Computed values

crystal	space group	method	result
In2NbVO8	P2	WC	cell volume V (Z = 1) 139.9 Å³
hexagonal intermetallic Hf₃CoPd₂Zn₃	#189	r²SCAN	unit-cell volume (Z = 1) 146.9 Å³; volume per atom 16.32 Å³
orthorhombic magnesium zinc oxide MgZnO₂	#26	CHGNet 0.3.0 (machine-learned potential)	volume of the conventional unit cell 98.69 Å³; number of formula units Z 2
trigonal indium aluminum nitride In₅AlN₆	#156	PET-MAD-S 1.6 (machine-learned potential)	unit cell volume (12 atoms) 176.1 Å³
tetragonal magnesium tantalum copper phosphide Mg₂TaCu₃P₄	#111	LDA	unit cell volume (Z = 1) 177.4 Å³
InGaY2N4	R3m	PET-MAD-S 1.6 (machine-learned potential)	cell volume V (hexagonal axes, 24 atoms) 381.0 Å³
trigonal C₂Cr₃N₄Nb₃	#156	PBEsol	unit-cell volume (12 atoms) 114.5 Å³
trigonal lithium calcium ruthenium fluoride LiCaRuF₆	#163	r²SCAN	conventional cell volume (18 atoms) 229.1 Å³
orthorhombic intermetallic MgAu₂Zn	#71	SevenNet-0 (machine-learned potential)	unit-cell volume 137.0 Å³; number of formula units Z 2
orthorhombic cobalt platinum silicide Co₃PtSi₈	#47	GFN1-xTB (tight binding)	volume of the unit cell (12 atoms) 175.2 Å³
NaICl2	P63/mmc	HSE06	cell volume 265.1 Å³; number of formula units Z 2
trigonal intermetallic Au₂Al₃	#164	r2SCAN+D3(BJ)+SOC	volume of the conventional unit cell (Z = 1) 86.30 Å³
B2 lithium auride	-	r²SCAN	unit cell volume (2 atoms) 29.60 Å³
Co3Ga2Al2	R-3m	r²SCAN	volume of the unit cell (hexagonal axes, Z = 3) 270.7 Å³
trigonal BrPTi	#156	rVV10	volume of the conventional unit cell (Z = 1) 67.45 Å³; volume per atom 22.48 Å³
orthorhombic chromium iridium selenide CrIrSe	#63	r2SCAN+rVV10	volume of the unit cell 212.5 Å³; number of atoms in the cell 12
Li4Na3AgS4	P-43m	PBE	volume of the conventional unit cell (Z = 1) 232.5 Å³; volume per atom 19.37 Å³
rhombohedral strontium aluminum phosphide SrAl₂P₂	#166	PBEsol+D3(BJ)	cell volume V (hexagonal axes) 328.0 Å³; number of formula units Z 3
trigonal tin platinum sulfide SnPtS₄	#164	PBE+D3(BJ)	unit cell volume 120.4 Å³; number of atoms in the cell 6
cubic argentous oxide	#224	r²SCAN	cell volume (Z = 2) 107.6 Å³
trigonal C₄CrSi₂W	#156	HISS	unit cell volume 89.29 Å³; number of formula units Z 1; volume per atom 11.16 Å³
KRu2Ge2	Fddd	r²SCAN	unit cell volume (Z = 8) 843.2 Å³
ordered Hf₀.₅Zr₀.₅O₂	#119	PET-OMat-S (machine-learned potential)	cell volume (12 atoms) 172.4 Å³
tetragonal intermetallic Ta₂MnFe	#123	PBEsol	unit cell volume 55.35 Å³; number of formula units Z 1